crystal; space group; theory; real part of the refractive index at 589 nm with the electric field perpendicular to c; refractive index at 589 nm for light polarized along c
Ca3Bi2 (calcium bismuthide); P-3m1; r2SCAN shifted to the HSE06 gap+SOC; 3.56; 4.53